DFT (r2SCAN) run on rhombohedral Al1 Mg3 Pd3 [R-3m] finished: E_hull = 78 meV per atom, crystal binding energy relative to isolated atoms = 3.65 eV atom⁻¹, D(E_F) = 0.43 per eV per atom, unrenormalized Sommerfeld coefficient γ_0 = 7.14 mJ/(mol K²), density ρ = 5.81 g/cm^3
DFT (r2SCAN) run on Y3Ni8Ag [R3m] finished: E_hull = 18 meV per atom, crystal binding energy relative to isolated atoms = 4.69 eV atom⁻¹, D(E_F) = 0.67 per eV per atom, unrenormalized Sommerfeld coefficient γ_0 = 18.8 mJ/(mol K²), density ρ = 8.07 g/cm^3
DFT (r2SCAN) run on tetragonal Ir5 P1 Sc1 [P4/mmm] finished: E_hull = 82 meV per atom, crystal binding energy relative to isolated atoms = 6.70 eV atom⁻¹, D(E_F) = 0.68 per eV per atom, unrenormalized Sommerfeld coefficient γ_0 = 11.13 mJ/(mol K²), density ρ = 16.64 g/cm^3, ΔE_f with SOC = -0.540 eV atom⁻¹
r2SCAN+rVV10 run on rhombohedral Cl1 O1 U1 [R-3m] finished: E_hull = 58 meV per atom, crystal binding energy relative to isolated atoms = 6.30 eV atom⁻¹, D(E_F) = 0.05 per eV per atom, unrenormalized Sommerfeld coefficient γ_0 = 0.33 mJ/(mol K²), density ρ = 7.69 g/cm^3, ΔE_f with SOC = -2.940 eV atom⁻¹ [observed: Cl1 O1 U1 (P4/nmm): formation enthalpy -833.9 kJ/mol (298.15 K, solution calorimetry); Cl1 O1 U1 (tetragonal, P4/nmm): density 8.78 g/cm³]